DFT results

crystal, space group, theory, result
monoclinic NpLi2Cs2S4, C2/m, r²SCAN+rVV10, "electrons per atom (filled shells, Cs 5p) 5.9; band centre from the valence band top (filled shells, Cs 5p) -8.20 eV; electrons per atom (filled shells, Np 6d) 2.3; electrons per atom (filled shells, Np 5f) 3.9; band centre from the valence band top (filled shells, Np 5f) -0.62 eV; electrons per atom (filled shells, S 3p) 4.9"
La4Ir3Ga, Pmm2, r²SCAN, "electrons per atom (filled shells, Ga 4s) 1.2; band centre from the Fermi level (filled shells, Ga 4s) -6.46 eV; electrons per atom (filled shells, Ga 4p) 2.1; band centre from the Fermi level (filled shells, Ga 4p) -2.15 eV"
tetragonal InRh2La5, I4/mcm, r²SCAN, "electrons per atom (filled shells, La 5d) 2.1; band centre from the Fermi level (filled shells, La 5d) -1.76 eV; electrons per atom (filled shells, La 4f) 0.2; band centre from the Fermi level (filled shells, La 4f) -1.55 eV; electrons per atom (filled shells, Rh 4d) 8.3; band centre from the Fermi level (filled shells, Rh 4d) -2.56 eV"
cubic NiMoZrHf, F-43m, r²SCAN, "electrons per atom (filled shells, Ni 3d) 8.8; band centre from the Fermi level (filled shells, Ni 3d) -2.15 eV"
Ti6MoIn5, C2/m, r²SCAN, "electrons per atom (filled shells, Ti 3d) 2.9; band centre from the Fermi level (filled shells, Ti 3d) -1.45 eV; electrons per atom (filled shells, Mo 4d) 5.4; band centre from the Fermi level (filled shells, Mo 4d) -1.74 eV; electrons per atom (filled shells, In 5s) 1.1; band centre from the Fermi level (filled shells, In 5s) -6.31 eV"
rhombohedral Bi2SbAs, R3m, r²SCAN+rVV10, "electrons per atom (filled shells, Sb 5p) 3.3; band centre from the Fermi level (filled shells, Sb 5p) -2.61 eV; electrons per atom (filled shells, As 4s) 1.8; band centre from the Fermi level (filled shells, As 4s) -10.85 eV; electrons per atom (filled shells, As 4p) 3.5; band centre from the Fermi level (filled shells, As 4p) -3.11 eV"
tetragonal ZnIr3Y2Ge4, P-4m2, r²SCAN, "electrons per atom (filled shells, Ge 4s) 1.4; band centre from the Fermi level (filled shells, Ge 4s) -9.58 eV; electrons per atom (filled shells, Ge 4p) 3.0; band centre from the Fermi level (filled shells, Ge 4p) -3.96 eV"
CsRu(PO4)2, P-3, r²SCAN, "electrons per atom (filled shells, Cs 5p) 6.0; band centre from the valence band top (filled shells, Cs 5p) -5.64 eV; electrons per atom (filled shells, Ru 4d) 5.6; band centre from the valence band top (filled shells, Ru 4d) -4.37 eV; electrons per atom (filled shells, P 3p) 1.1; band centre from the valence band top (filled shells, P 3p) -5.33 eV"
orthorhombic Tl5SbS4Cl2, Amm2, r²SCAN+rVV10, "electrons per atom (filled shells, Tl 6s) 1.9; band centre from the valence band top (filled shells, Tl 6s) -4.10 eV; electrons per atom (filled shells, Tl 6p) 0.9; electrons per atom (filled shells, Sb 5s) 1.3; band centre from the valence band top (filled shells, Sb 5s) -10.78 eV; electrons per atom (filled shells, Sb 5p) 2.5"
orthorhombic Ir3Sr2As4, Fmmm, r²SCAN, "electrons per atom (filled shells, Ir 5d) 8.0; band centre from the Fermi level (filled shells, Ir 5d) -3.56 eV; electrons per atom (filled shells, As 4s) 1.8; band centre from the Fermi level (filled shells, As 4s) -11.57 eV; electrons per atom (filled shells, As 4p) 3.7; band centre from the Fermi level (filled shells, As 4p) -3.98 eV"
tetragonal In2ZnRh4Sc, P4/mmm, r²SCAN, "electrons per atom (filled shells, In 5s) 1.1; band centre from the Fermi level (filled shells, In 5s) -6.55 eV; electrons per atom (filled shells, In 5p) 2.2; band centre from the Fermi level (filled shells, In 5p) -3.48 eV"
C18H14BrNO2, P-1, r²SCAN+rVV10, "electrons per atom (filled shells, C 2p) 2.7; band centre from the valence band top (filled shells, C 2p) -5.46 eV; electrons per atom (filled shells, H 1s) 0.7; band centre from the valence band top (filled shells, H 1s) -6.32 eV; electrons per atom (filled shells, O 2p) 4.0; band centre from the valence band top (filled shells, O 2p) -5.85 eV"
ZnIn9Bi2, P4/mmm, r²SCAN, "electrons per atom (filled shells, Zn 3d) 10; band centre from the Fermi level (filled shells, Zn 3d) -7.47 eV; electrons per atom (filled shells, In 5s) 1.3; band centre from the Fermi level (filled shells, In 5s) -4.72 eV; electrons per atom (filled shells, In 5p) 1.8; band centre from the Fermi level (filled shells, In 5p) -3.52 eV"
orthorhombic ZnPdSr, Pnma, r²SCAN, "electrons per atom (filled shells, Pd 4d) 9.7; band centre from the Fermi level (filled shells, Pd 4d) -2.94 eV; electrons per atom (filled shells, Zn 3d) 10; band centre from the Fermi level (filled shells, Zn 3d) -7.37 eV"
monoclinic ZnP2S6, C2/c, r²SCAN, "electrons per atom (filled shells, Zn 3d) 10; band centre from the valence band top (filled shells, Zn 3d) -6.37 eV; electrons per atom (filled shells, P 3p) 2.8; electrons per atom (filled shells, S 3p) 4.6; band centre from the valence band top (filled shells, S 3p) -2.64 eV"
orthorhombic InPt2Ge, Pbcm, r²SCAN, "electrons per atom (filled shells, Pt 5d) 9.0; band centre from the Fermi level (filled shells, Pt 5d) -3.87 eV; electrons per atom (filled shells, In 5s) 1.2; band centre from the Fermi level (filled shells, In 5s) -5.94 eV; electrons per atom (filled shells, In 5p) 1.9; band centre from the Fermi level (filled shells, In 5p) -3.92 eV"